{"formula": "antiperovskite InNi₃N", "case": "electrons as charge carriers", "xc": "HSE06 with spin–orbit coupling", "Seebeck coefficient at 300 K (doping 1e+18 per cm³) [μV/K]": 8, "Seebeck coefficient at 300 K (doping 1e+19 per cm³) [μV/K]": 8, "Seebeck coefficient at 300 K (doping 1e+20 per cm³) [μV/K]": 8, "Seebeck coefficient at 300 K (doping 1e+21 per cm³) [μV/K]": 7}
{"formula": "SnNa₂TeO₆", "sg": "P2₁/c, monoclinic", "case": "p-type conduction", "xc": "HSE06 with spin–orbit coupling", "Seebeck coefficient at 300 K (doping 1e+18 per cm³) [μV/K]": 762, "Seebeck coefficient at 300 K (doping 1e+19 per cm³) [μV/K]": 564, "Seebeck coefficient at 300 K (doping 1e+20 per cm³) [μV/K]": 368, "Seebeck coefficient at 300 K (doping 1e+21 per cm³) [μV/K]": 184}
{"formula": "CaBaSi", "sg": "P4/nmm, tetragonal", "case": "electrons as charge carriers", "xc": "r2SCAN with spin–orbit coupling", "remark": "The undoped crystal's own electrons and holes change the coefficient by 10 μV/K or more up to 10¹⁸ per cm³ at 300 K, up to 10¹⁹ at 600 K and up to 10¹⁹ at 900 K, and the second set's often at heavier doping and lower temperature too. Those values hang on the gap, and on giving electrons and holes the same relaxation time. r2SCAN usually makes a gap too narrow. HSE06 gives these bands a gap of 0.44 eV", "Seebeck coefficient at 300 K (doping 1e+18 per cm³) [μV/K]": -294, "Seebeck coefficient at 300 K (doping 1e+19 per cm³) [μV/K]": -136, "Seebeck coefficient at 300 K (doping 1e+20 per cm³) [μV/K]": -48}
{"formula": "Ca5Si2N6", "sg": "C2/c", "case": "electrons", "xc": "HSE06 with spin–orbit coupling", "Seebeck coefficient at 300 K (doping 1e+18 per cm³) [μV/K]": -391, "Seebeck coefficient at 300 K (doping 1e+19 per cm³) [μV/K]": -202, "Seebeck coefficient at 300 K (doping 1e+20 per cm³) [μV/K]": -67, "Seebeck coefficient at 300 K (doping 1e+21 per cm³) [μV/K]": -37}
{"formula": "Mg3PN", "sg": "P4/mbm", "case": "holes", "xc": "r2SCAN with spin–orbit coupling", "Seebeck coefficient at 300 K (doping 1e+18 per cm³) [μV/K]": 484, "Seebeck coefficient at 300 K (doping 1e+19 per cm³) [μV/K]": 291, "Seebeck coefficient at 300 K (doping 1e+20 per cm³) [μV/K]": 122, "Seebeck coefficient at 300 K (doping 1e+21 per cm³) [μV/K]": 39}
{"formula": "monazite-type anhydrous calcium sulfate", "case": "p-type conduction", "xc": "r2SCAN with spin–orbit coupling", "remark": "The holes are so heavy that they may hop rather than move in bands, which the calculation assumes", "Seebeck coefficient at 300 K (doping 1e+18 per cm³) [μV/K]": 751, "Seebeck coefficient at 300 K (doping 1e+19 per cm³) [μV/K]": 553, "Seebeck coefficient at 300 K (doping 1e+20 per cm³) [μV/K]": 355, "Seebeck coefficient at 300 K (doping 1e+21 per cm³) [μV/K]": 165}
{"formula": "KAsF₆ (potassium hexafluoroarsenate(V))", "sg": "R3̄, rhombohedral", "case": "electrons as charge carriers", "xc": "HSE06 with spin–orbit coupling", "Seebeck coefficient at 300 K (doping 1e+18 per cm³) [μV/K]": -468, "Seebeck coefficient at 300 K (doping 1e+19 per cm³) [μV/K]": -274, "Seebeck coefficient at 300 K (doping 1e+20 per cm³) [μV/K]": -106, "Seebeck coefficient at 300 K (doping 1e+21 per cm³) [μV/K]": -26}
{"formula": "chalcopyrite magnesium silicon arsenide", "sg": "I4̄2d, tetragonal", "case": "electrons as charge carriers", "xc": "r2SCAN with spin–orbit coupling", "Seebeck coefficient at 300 K (doping 1e+18 per cm³) [μV/K]": -360, "Seebeck coefficient at 300 K (doping 1e+19 per cm³) [μV/K]": -175, "Seebeck coefficient at 300 K (doping 1e+20 per cm³) [μV/K]": -61}
{"formula": "Mo₃RbSe₃", "sg": "P6₃/m, hexagonal", "case": "p-type conduction", "xc": "HSE06 with spin–orbit coupling", "Seebeck coefficient at 300 K (doping 1e+18 per cm³) [μV/K]": 0, "Seebeck coefficient at 300 K (doping 1e+19 per cm³) [μV/K]": 4}
{"formula": "InGeTe₃", "sg": "P3̄1m, trigonal", "case": "electrons as charge carriers", "xc": "r2SCAN with spin–orbit coupling", "remark": "The undoped crystal's own electrons and holes change the coefficient by 10 μV/K or more up to 10¹⁸ per cm³ at 600 K and up to 10¹⁹ at 900 K, and the second set's often at heavier doping and lower temperature too. Those values hang on the gap, and on giving electrons and holes the same relaxation time. r2SCAN usually makes a gap too narrow. HSE06 gives these bands a gap of 0.78 eV", "Seebeck coefficient at 300 K (doping 1e+18 per cm³) [μV/K]": -454, "Seebeck coefficient at 300 K (doping 1e+19 per cm³) [μV/K]": -270, "Seebeck coefficient at 300 K (doping 1e+20 per cm³) [μV/K]": -123, "Seebeck coefficient at 300 K (doping 1e+21 per cm³) [μV/K]": -31}
{"formula": "layered perovskite TiLaNaO₄", "case": "p-type conduction", "xc": "HSE06 with spin–orbit coupling", "remark": "The holes are so heavy that they may hop rather than move in bands, which the calculation assumes", "Seebeck coefficient at 300 K (doping 1e+18 per cm³) [μV/K]": 800, "Seebeck coefficient at 300 K (doping 1e+19 per cm³) [μV/K]": 602, "Seebeck coefficient at 300 K (doping 1e+20 per cm³) [μV/K]": 404, "Seebeck coefficient at 300 K (doping 1e+21 per cm³) [μV/K]": 204}
{"formula": "LaSiO₃F", "sg": "P6̄2c, hexagonal", "case": "electrons as charge carriers", "xc": "r2SCAN with spin–orbit coupling", "remark": "The electrons are so heavy that they may hop rather than move in bands, which the calculation assumes", "Seebeck coefficient at 300 K (doping 1e+18 per cm³) [μV/K]": -848, "Seebeck coefficient at 300 K (doping 1e+19 per cm³) [μV/K]": -650, "Seebeck coefficient at 300 K (doping 1e+20 per cm³) [μV/K]": -452, "Seebeck coefficient at 300 K (doping 1e+21 per cm³) [μV/K]": -253}
{"formula": "Cd₄KAs₃", "sg": "R3̄m, rhombohedral", "case": "electrons as charge carriers", "xc": "r2SCAN with spin–orbit coupling", "remark": "The undoped crystal's own electrons and holes change the coefficient by 10 μV/K or more up to 10¹⁹ per cm³ at 300 K, up to 10¹⁹ at 600 K and up to 10¹⁹ at 900 K, and the second set's often at heavier doping and lower temperature too. Those values hang on the gap, and on giving electrons and holes the same relaxation time. r2SCAN usually makes a gap too narrow", "Seebeck coefficient at 300 K (doping 1e+18 per cm³) [μV/K]": -114, "Seebeck coefficient at 300 K (doping 1e+19 per cm³) [μV/K]": -127, "Seebeck coefficient at 300 K (doping 1e+20 per cm³) [μV/K]": -19}
{"formula": "Bi₂Ba₂S₅", "sg": "C2/m, monoclinic", "case": "p-type conduction", "xc": "r2SCAN with spin–orbit coupling", "remark": "The undoped crystal's own electrons and holes change the coefficient by 10 μV/K or more up to 10¹⁸ per cm³ at 900 K, and the second set's often at heavier doping and lower temperature too. Those values hang on the gap, and on giving electrons and holes the same relaxation time. r2SCAN usually makes a gap too narrow. HSE06 gives these bands a gap of 1.28 eV", "Seebeck coefficient at 300 K (doping 1e+18 per cm³) [μV/K]": 522, "Seebeck coefficient at 300 K (doping 1e+19 per cm³) [μV/K]": 324, "Seebeck coefficient at 300 K (doping 1e+20 per cm³) [μV/K]": 140, "Seebeck coefficient at 300 K (doping 1e+21 per cm³) [μV/K]": 81}
{"formula": "ordered SrSe₀.₈S₀.₂", "sg": "I4/mmm, tetragonal", "case": "electrons as charge carriers", "xc": "r2SCAN with spin–orbit coupling", "Seebeck coefficient at 300 K (doping 1e+18 per cm³) [μV/K]": -491, "Seebeck coefficient at 300 K (doping 1e+19 per cm³) [μV/K]": -296, "Seebeck coefficient at 300 K (doping 1e+20 per cm³) [μV/K]": -120, "Seebeck coefficient at 300 K (doping 1e+21 per cm³) [μV/K]": -33}
{"formula": "AgTaO₃ (silver tantalate)", "sg": "R3̄c, rhombohedral", "case": "electrons as charge carriers", "xc": "r2SCAN with spin–orbit coupling", "Seebeck coefficient at 300 K (doping 1e+18 per cm³) [μV/K]": -590, "Seebeck coefficient at 300 K (doping 1e+19 per cm³) [μV/K]": -393, "Seebeck coefficient at 300 K (doping 1e+20 per cm³) [μV/K]": -209, "Seebeck coefficient at 300 K (doping 1e+21 per cm³) [μV/K]": -70}